DFT results

r2SCAN meta-GGA gives Cu2AlBS4 in I-4 a thermal expansion contribution to the band gap temperature coefficient at room temperature of 0.12 meV/K, a thermal-expansion term of the zero-point band-gap renormalisation of 24 meV and a thermal expansion contribution to the band gap renormalization at room temperature (including zero-point expansion) of 47 meV.
r2SCAN meta-GGA predicts that Ca2NiP in Amm2 has an E_f of -0.8 eV/atom.
DFT (PBEsol) gives WTaMoRu5 in Cm a density of electronic states g(E) within roughly 0.2 eV on either side of the Fermi level of 0.897 states/eV per atom.
optB88-vdW predicts that inverse perovskite Sc3InN (remark: without LO-TO splitting) has a highest-frequency Γ mode without LO–TO splitting of 468 cm-1.